Simulation summary

Formula & Space group & Method & Result \\
\hline
CuZn(110) on top of HfO2(100) (polar orthorhombic hafnia structure) & - & r2SCAN+rVV10 & equilibrium interfacial distance d0 1.84 Å \\
RbYS2 & R-3m & PET-OMAD-S (machine-learned potential) & lowest Γ-point phonon frequency excluding acoustic modes (imaginary reported as negative) 75.61 cm-1; orientation-averaged phonon thermal conductivity at 300 K 4.130 W/(m K); lattice contribution to the thermal conductivity normal to the c axis at 300 K 4.714 W/(m K); κL,c(300 K) 2.963 W/(m K); mean phonon thermal conductivity κph at 300 K, excluding phonon-isotope scattering 4.167 W/(m K) \\
ordered AgGaSe0.5S1.5 & C2, monoclinic & r2SCAN meta-GGA & elastic modulus c11 88.7 GPa; elastic modulus c12 55.8 GPa; elastic modulus c13 49.7 GPa; elastic modulus c22 82.6 GPa; elastic modulus c23 57.1 GPa; elastic modulus c33 93.3 GPa \\
Rb2In3 & I4/mmm & r2SCAN meta-GGA & Pugh's ductility index (B/G) 1.56; longitudinal elastic wave velocity (vl) 2.82 km/s; transverse speed of sound 1.66 km/s; Debye sound velocity vD 1.84 km/s; Debye temp. 163 K; minimum lattice contribution to the thermal conductivity 0.30 W/(m K) \\
F6 Hg4 O1 & P63mc, hexagonal & r2SCAN meta-GGA & largest thickness-shear coupling k² 4.0 %; largest effective e31 of a substrate-clamped film 0.47 C/m²; maximum energy harvesting figure of merit 1.5 GPa \\
Li6 Nb2 O7 & P-1, triclinic & HSE06+SOC & largest principal value of the undoped σ/τ tensor at 900 K 0.0089 ×10¹⁸ per Ω m s; electrical conductivity divided by relaxation time (undoped, second-best conducting axis, 900 K) 0.0028 ×10¹⁸ per Ω m s; undoped σ/τ along the least conducting axis at 900 K 0.0019 ×10¹⁸ per Ω m s \\
Cu3AsS4 & P-43m & RPBE & RPBE adsorption energy of H -0.51 eV; OH adsorption energy using the revised PBE functional of Hammer, Hansen and Nørskov 0.80 eV \\
Cu1 Nb2 Pt9 & P4/mmm, tetragonal & r2SCAN meta-GGA & Vzz(Nb) 0.23 ×10²¹ V/m²; asymmetry parameter of the electric field gradient at Nb 0.00; Nb quadrupolar coupling constant CQ (absolute value) 1.76 MHz; highest Nb NQR frequency 0.294 MHz; Vzz(Cu) 2.42 ×10²¹ V/m²; asymmetry parameter of the electric field gradient at Cu 0.00 \\